Formula	Symmetry	Functional	Direct absorption edge (α = 1 μm⁻¹) [eV]	Calculated onset energy in excess of the band gap E_g [eV]	Direct absorption edge (α = 10 μm⁻¹) [eV]	Absorption coefficient at 589 nm from direct transitions [per μm]	Photovoltaic efficiency limit of a 0.5 μm film from direct optical transitions [%]
triclinic C12H11BrO4S	#2	r2SCAN+rVV10 shifted to the HSE06 gap	4.43	0.14	4.73	0.00	0.0
trigonal Ba3CdTi2O8	#164	r2SCAN shifted to the HSE06 gap	5.74	0.19	6.19	0.00	0.0